Simulation summary

monoclinic Sr2Ga2Al (C2/m, monoclinic) by r2SCAN meta-GGA => absorption of a small sphere in water (400 to 700 nm) 15 μm²/μm³, absorption of a small sphere in water (700 to 1350 nm) 5.5 μm²/μm³
tetragonal Fe6AlSi (P4/mmm, tetragonal) by r2SCAN meta-GGA => absorption of a small sphere in water (400 to 700 nm) 15 μm²/μm³, absorption of a small sphere in water (700 to 1350 nm) 3.6 μm²/μm³
orthorhombic NbW (Cmmm, orthorhombic) by r2SCAN meta-GGA => absorption of a small sphere in water (400 to 700 nm) 12 μm²/μm³, absorption of a small sphere in water (700 to 1350 nm) 4.3 μm²/μm³
tetragonal Mg2IrAu (P4/mmm, tetragonal) by r2SCAN meta-GGA => absorption of a small sphere in water (400 to 700 nm) 17 μm²/μm³, absorption of a small sphere in water (700 to 1350 nm) 3.7 μm²/μm³
tetragonal SrRhAl4Si2 (P4/mmm, tetragonal) by r2SCAN meta-GGA => absorption of a small sphere in water (400 to 700 nm) 12 μm²/μm³, absorption of a small sphere in water (700 to 1350 nm) 5.3 μm²/μm³
La2NiGe3 (P6/mmm) by r2SCAN meta-GGA => absorption of a small sphere in water (400 to 700 nm) 15 μm²/μm³, absorption of a small sphere in water (700 to 1350 nm) 4.6 μm²/μm³
orthorhombic V6IrGa (Amm2, orthorhombic) by r2SCAN meta-GGA => absorption of a small sphere in water (400 to 700 nm) 9.9 μm²/μm³, absorption of a small sphere in water (700 to 1350 nm) 2.8 μm²/μm³
orthorhombic Cu5Al2 (Cccm, orthorhombic) by r2SCAN meta-GGA => absorption of a small sphere in water (400 to 700 nm) 26 μm²/μm³, absorption of a small sphere in water (700 to 1350 nm) 1.9 μm²/μm³
monoclinic Sc6C2NSe3 (C2/m, monoclinic) by r2SCAN meta-GGA => absorption of a small sphere in water (400 to 700 nm) 10 μm²/μm³, absorption of a small sphere in water (700 to 1350 nm) 4.3 μm²/μm³
monoclinic La2Pd3Si2 (C2/m, monoclinic) by r2SCAN meta-GGA => absorption of a small sphere in water (400 to 700 nm) 16 μm²/μm³, absorption of a small sphere in water (700 to 1350 nm) 5.3 μm²/μm³
BiGe5Te4 (I4/mmm) by r2SCAN+rVV10 => absorption of a small sphere in water (400 to 700 nm) 5.3 μm²/μm³, absorption of a small sphere in water (700 to 1350 nm) 1.3 μm²/μm³
orthorhombic Ba4IrGa3 (Pmm2, orthorhombic) by r2SCAN meta-GGA => absorption of a small sphere in water (400 to 700 nm) 21 μm²/μm³, absorption of a small sphere in water (700 to 1350 nm) 7.1 μm²/μm³
orthorhombic InGa3 (Cmcm, orthorhombic) by r2SCAN meta-GGA => absorption of a small sphere in water (400 to 700 nm) 3.5 μm²/μm³, absorption of a small sphere in water (700 to 1350 nm) 1.2 μm²/μm³
orthorhombic La2InBi5 (Cmmm, orthorhombic) by r2SCAN+rVV10 => absorption of a small sphere in water (400 to 700 nm) 14 μm²/μm³, absorption of a small sphere in water (700 to 1350 nm) 3.8 μm²/μm³
cubic MnFeCoSb (F-43m, cubic) by r2SCAN meta-GGA => absorption of a small sphere in water (400 to 700 nm) 7.3 μm²/μm³, absorption of a small sphere in water (700 to 1350 nm) 6.9 μm²/μm³
orthorhombic Sr2Au3Sn (Imm2, orthorhombic) by r2SCAN meta-GGA => absorption of a small sphere in water (400 to 700 nm) 33 μm²/μm³, absorption of a small sphere in water (700 to 1350 nm) 9.1 μm²/μm³